* AlFe6In4MnO18 in Amm2: r²SCAN+U+rVV10, by a search for non-collinear orders total magnetic moment allowing for noncollinear order 0.00 μB per formula unit
* Hf2PS2 in R-3m: r²SCAN+rVV10 EFG tensor eigenvalue V_zz for S -0.20 ×10²¹ V/m², EFG asymmetry (S) 0.00, absolute value of the nuclear quadrupole coupling constant of sulfur 0.333 MHz, frequency of the uppermost S NQR line 0.167 MHz
* alpha-AgGaO2 in R-3m, hole self-trapping: DFT-r2SCAN (remark: no self-trapped carrier was found) polaron stabilization energy 0.00 eV
* C2Pb5Sn in I-4: PET-OMat-S (machine-learned potential) E_f 0.9 eV per atom
* In8N5P3 in Pm, point defect V_In^{0} (site 2 of 8), 32-atom cell, μ_i = μ_i(pure element): WC (remark: doubtful: it includes the strain energy of another functional's geometry) energy of formation 2.6 eV
* 2H-CuFeO2 in P63/mmc, at 300 K: r²SCAN+U median mean free path of heat-carrying phonons 110 nm, thermal-conductivity-weighted median phonon group velocity 3.9 km/s, median lifetime of heat-carrying phonons 24 ps
* MnGa2Se4 in I-4: DFT-r2SCAN EFG tensor eigenvalue V_zz for Mn 1.35 ×10²¹ V/m², EFG asymmetry (Mn) 0.01, absolute value of the nuclear quadrupole coupling constant of manganese 10.8 MHz, frequency of the uppermost Mn NQR line 3.24 MHz, EFG tensor eigenvalue V_zz for Se -21.1 ×10²¹ V/m², EFG asymmetry (Se) 0.70
* S4SiSr2 in Pnma: r²SCAN+rVV10 ⟨q_Bader⟩(Sr) 1.57 e, ⟨q_Bader⟩(Si) 2.71 e, ⟨q_Bader⟩(S) -1.46 e
* NiV2 in Fmmm: DFT-r2SCAN E_f -0.1 eV per atom
* CdCl6InPu in P-31c: r²SCAN+U E_f -1.7 eV per atom
* EuRu2Si2 in I4/mmm: HSE12 net magnetic moment μ 1.4 μ_B/atom
* Ba2Pd6SbSi in R-3m: DFT-r2SCAN absorption cross section per particle volume (C_abs/V) for a small sphere immersed in water, 400 to 700 nm 20 μm²/μm³, absorption cross section per particle volume (C_abs/V) for a small sphere immersed in water, 700 to 1350 nm 7.5 μm²/μm³